| Formula | Space group | Case | experiment | Method | Remark | Electron effective mass [mₑ] |
|---|---|---|---|---|---|---|
| AgHgSI | Pmma | +2.4% biaxial strain in the (001) plane, other dimensions held | - | HSE06 hybrid DFT | - | 0.26 |
| Bi₄V₂O₁₁ | P1 | - | - | r2SCAN+rVV10 | - | 5.40 |
| wurtzite ZnO | P63mc | +2.25% shear strain between [11-20] and [1-100] | unstrained ZnO (P63mc): electron mass = 0.23 m_e (single crystal, bare mass, nearly isotropic, cyclotron resonance) | DFT-LDA | - | 0.15 |
| Cs₄TeSe | P4/mmm | - | - | PBEsol+D3(BJ)-ATM | - | 0.32 |
| AcSiBO5 | P3121 | - | - | r2SCAN meta-GGA | - | 0.44 |
| Li₆FeN₄ | P4₂/nmc | - | - | r2SCAN meta-GGA | - | 1.40 |
| BaEr₂CoO₅ | Pnma | - | - | r2SCAN+U | - | 5.90 |
| AgAl₂O₃Br | Cm | - | - | HSE06 hybrid DFT | - | 0.36 |
| Sr₂TeCl₂ | P3̄m1 | - | - | GLLB-SC | - | 0.52 |
| SrAgScTe₃ | Pnma | - | - | r2SCAN+rVV10 | - | 0.84 |
| ZnAlInS2Te2 | C2 | - | - | GLLB-SC | doubtful | 0.27 |
| MgAsSe₂Br | C2/m | - | - | mTASK | - | 0.39 |
| Cs₄Rb₂OTe₂ | C2/m | - | - | DFT (PBEsol) | - | 0.28 |
| Zr₃Se₄TeS | Cm | - | - | r2SCAN+rVV10 | doubtful | 0.52 |
| Ba₃Cu₂O₅ | Immm | - | - | r2SCAN meta-GGA | - | 7.30 |
| As₂S₂Se | R3̄m | +1.5% biaxial strain in the (0001) plane, other dimensions held | - | DFT-LDA | - | 0.16 |